{"formula": "Zn₁₇Y₂", "sg": "R3̄m, no. 166", "case": "+1.2% (0001) biaxial strain", "xc": "MACE-MPA-0 (machine-learned potential)", "strain energy Es [meV atom⁻¹]": 2.273, "mean in-plane stress σ∥ (positive = tensile) [GPa]": 1.844}
{"formula": "C₇H₁₅NO₁₀Zn", "sg": "P1̄, no. 2", "xc": "HSE06", "computed energy band gap [eV]": 4.6}
{"formula": "ZnPdRhHf", "sg": "F4̄3m, no. 216", "xc": "r²SCAN", "per-atom electron population of the occupied Hf(5d) states": 3.0, "occupied Hf 5d band center relative to the Fermi level [eV]": -3.26, "per-atom electron population of the occupied Rh(4d) states": 8.5, "occupied Rh 4d band center relative to the Fermi level [eV]": -2.89, "per-atom electron population of the occupied Pd(4d) states": 9.3, "occupied Pd 4d band center relative to the Fermi level [eV]": -4.06}
{"formula": "FeMnTaSi", "sg": "F4̄3m, no. 216", "xc": "r²SCAN", "computed energy band gap [eV]": 0.5}
{"formula": "C₉H₂₄Ga₂N₂", "sg": "P2/c, no. 13", "xc": "r2SCAN+rVV10", "average partial charge on nitrogen by Bader partitioning [e]": -1.12, "average partial charge on hydrogen by Bader partitioning [e]": 0.01, "average partial charge on gallium by Bader partitioning [e]": 1.34, "average partial charge on carbon by Bader partitioning [e]": -0.08}
{"formula": "PuCaCs₂Br₆", "sg": "Fm3̄m, no. 225", "xc": "r2SCAN+U", "energy above the ground-state hull [meV atom⁻¹]": 4, "crystal density [g/cc]": 4.32}
{"formula": "AgFeLa₂C", "sg": "P4/mmm, no. 123", "xc": "r²SCAN", "nearest-neighbour Fe–C distance [Å]": 1.89, "nearest-neighbour La–C distance [Å]": 2.69, "nearest-neighbour La–Ag distance [Å]": 3.29}
{"formula": "beta-zinc molybdenum oxide", "case": "point defect P_O (3-fold site), site fraction 1/32", "xc": "HSE06", "remark": "doubtful", "computed largest eigenvalue gap in the neighborhood of the Fermi level [eV]": 1.632, "experiment": "undoped ZnMoO4 (wolframite, P2/c): band gap 3.22 eV"}
{"formula": "Sn₂La₂O₅", "sg": "P2₁/m, no. 11", "xc": "r2SCAN+rVV10", "volume per atom [Å^3/atom]": 17}
{"formula": "C₉H₄CoN₂O₄", "sg": "P2₁/c, no. 14", "xc": "r2SCAN+rVV10", "hole DOS effective mass [m_0]": 12, "effective density of states in the valence band at 300 K [per cm³]": 1.1e+21, "energy separation to the next valence band of the same spin [eV]": 0.00}
{"formula": "Zn₂PdMn", "sg": "Fm3̄m, no. 225", "xc": "r2SCAN + SOC", "manganese orbital moment m_orb for S ∥ a [μ_B]": 0.007, "palladium orbital moment m_orb for S ∥ a [μ_B]": 0.011}
{"formula": "49.1TiO₂–17Al₂O₃–33.9HfO₂ glass (mol%)", "xc": "r2SCAN+rVV10", "remark": "a learned potential made the glass", "mass per unit volume [g/cc]": 5.519, "E [GPa]": 142.487, "mean cationic coordination number ⟨CN⟩": 5.614, "bond length averaged over all bonds [Å]": 1.969, "per-atom formation energy [eV/atom]": -3.398}
{"formula": "Au₅MgSc₄", "sg": "P4/mmm, no. 123", "xc": "r²SCAN", "Vzz(Mg) [×10²¹ V/m²]": -0.33, "asymmetry parameter of the electric field gradient at Mg": 0.00, "size of the Mg NMR quadrupolar coupling CQ [MHz]": 1.57, "Mg NQR frequency ν_NQR (highest line) [MHz]": 0.472}
{"formula": "ordered Sn₀.₅Si₀.₁₂₅Ge₀.₃₇₅", "sg": "Pmm2, no. 25", "xc": "GGA-PBEsol", "remark": "without LO-TO splitting", "highest phonon wavenumber at q = 0 (without LO–TO splitting) [1/cm]": 329}
{"formula": "Mn₄NbZr₃", "sg": "Pmmm, no. 47", "xc": "MACE-MPA-0 (machine-learned potential)", "lowest optical phonon frequency at Γ (imaginary shown as negative) [1/cm]": 76.86}
{"formula": "DyAlCO", "sg": "P63mc", "xc": "r²SCAN", "K0 [GPa]": 167}
{"formula": "La₂Ba₂O₂S₃", "sg": "C2/m, no. 12", "xc": "HSE06", "computed energy band gap [eV]": 3.2}
{"formula": "Pd₂ScSi", "sg": "Cmcm, no. 63", "xc": "r²SCAN", "stiffness matrix element C44 [GPa]": 53.6, "stiffness matrix element C55 [GPa]": 85.5, "stiffness matrix element C66 [GPa]": 81.5}
{"formula": "Ca2Al3Ge", "sg": "R-3m", "xc": "r²SCAN", "distance between nearest aluminum atoms [Å]": 2.76, "nearest-neighbour Al–Ge distance [Å]": 2.84, "nearest-neighbour Ca–Ge distance [Å]": 3.24}
{"formula": "Ba₃In₂P₄O₁₆", "sg": "P2₁/c, no. 14", "xc": "r²SCAN", "splitting of the top two valence bands [eV]": 0.00}
{"formula": "Cd4SSe3", "sg": "P3m1", "case": "Ag substituting for Cd (site 3 of 8), 1 in 24", "xc": "r²SCAN", "remark": "doubtful: the moment doesn't fit the electron count, so bands are partly filled on this k-mesh", "net spin magnetic moment per cell [μ_B]": 0.555, "maximum atom-resolved spin moment [μ_B]": 0.089}
{"formula": "BaSr3F8", "sg": "Pm-3m", "xc": "r²SCAN", "splitting of the top two valence bands [eV]": 0.17}
{"formula": "TaWMo2", "sg": "Fm-3m", "xc": "r²SCAN", "stiffness matrix element C11 [GPa]": 480, "stiffness matrix element C12 [GPa]": 165, "stiffness matrix element C44 [GPa]": 98.7}
{"formula": "Ce₆BO₆N₃", "sg": "P2₁, no. 4", "xc": "HSE06", "computed minimum vertical gap between the valence and conduction bands [eV]": 0.59}